Within r²SCAN shifted to the HSE06 gap, Sr₁₁Os₄O₂₄ (space group C2/c, no. 15) is found to have a calculated absorption onset relative to the band gap of 0.05 eV, a threshold energy for direct absorption of 10 per micrometer of 1.50 eV, a 589 nm absorption coefficient due to k-conserving transitions of 2.3 per μm and an ideal PCE at 0.5 μm absorber thickness (direct transitions only) of 30.5 %.
LaRhGa₂ (space group Cmmm, no. 65) was studied in r2SCAN, where its reflectance (λ = 450 nm) equals 45 %, its reflectance (λ = 550 nm) equals 48 %, its reflectance (λ = 633 nm) equals 57 % and its reflectance (λ = 650 nm) equals 59 %.
Cu₂CdGeTe₃S (space group Cm, no. 8) was studied in r²SCAN with spin–orbit coupling (remark: The undoped crystal's own electrons and holes change the coefficient by 10 μV/K or more up to 10¹⁸ per cm³ at 300 K, up to 10¹⁹ at 600 K and up to 10²⁰ at 900 K, and the second set's often at heavier doping and lower temperature too. Those values, of which some even have their sign reversed, hang on the gap, and on giving electrons and holes the same relaxation time. r2SCAN usually makes a gap too narrow. HSE06 gives these bands a gap of 0.66 eV), where its undoped conductivity σ divided by scattering time τ at 300 K equals 0.050 ×10¹⁸ per Ω m s, its undoped conductivity σ divided by scattering time τ at 600 K equals 0.60 ×10¹⁸ per Ω m s and its undoped conductivity σ divided by scattering time τ at 900 K equals 1.9 ×10¹⁸ per Ω m s.
Within Boltzmann equation in r²SCAN, β-TaON (space group P21/c) (temperature: 300) is found to have a r2SCAN BTE lattice thermal conductivity at 300 K, averaged over x, y and z of 24.42 W/m-K, a lowest principal lattice thermal conductivity at 300 K from the phonon Boltzmann equation with r2SCAN force constants of 23.14 W/m-K, a ratio of κL in the most conductive direction to that in the least conductive at 300 K (Boltzmann transport, r²SCAN) of 1.09, a mean relative spectral width of the phonon modes at 300 K from Boltzmann transport theory at the r²SCAN level of 0.87 % and a proportion of κL due to wave-like phonon tunnelling at 300 K (Boltzmann equation, r2SCAN) of 1.27 %.